* sodium manganese tin sulfide Na₂MnSnS₄ [I4̄], biaxially strained by +2% in the (001) plane: PET-OMat-S (machine-learned potential) highest Gamma-point phonon wavenumber of the calculated cell 343.2 cm^-1, strain energy Es 1.498 meV per atom, average of the two in-plane principal stresses (tension taken as positive) 0.462 GPa
* Mg₄Te₃S [P4̄3m]: r2SCAN highest Gamma-point phonon wavenumber of the calculated cell 299.7 cm^-1, E_mix (ref. MgTe and MgS, both F4̄3m) 35.17 meV per atom
* cesium calcium bromide CsCaBr₃ [P4/mbm]: r2SCAN highest Gamma-point phonon wavenumber of the calculated cell 207.4 cm^-1
* lithium silver oxide LiAg₃O₂ [Amm2]: PBEsol highest Gamma-point phonon wavenumber of the calculated cell 624.4 cm^-1
* tantalum oxide Ta₂O₅ [Pmmn], biaxially strained by +4.5% in the (001) plane: r2SCAN highest Gamma-point phonon wavenumber of the calculated cell 836.4 cm^-1, strain energy Es 86.67 meV per atom, average of the two in-plane principal stresses (tension taken as positive) 20.59 GPa
* ZnCdSe2 [Cmmm]: SevenNet-0 (machine-learned potential) highest Gamma-point phonon wavenumber of the calculated cell 203.2 cm^-1, E_mix (ref. CdSe and ZnSe, both P42/mnm) 7.089 meV per atom
* Hg₆SeSTe₄ [C2]: HSE06 highest Gamma-point phonon wavenumber of the calculated cell 331.4 cm^-1, E_mix (ref. Hg₃SeTe₂ and Hg₃STe₂, both C2) 0.339 meV per atom
* In3Ga2AlP2As4 [P1]: HSE06 highest Gamma-point phonon wavenumber of the calculated cell 394.6 cm^-1, E_mix (ref. Ga₅AlP₂As₄ and In₅AlP₂As₄, both R3) 9.060 meV per atom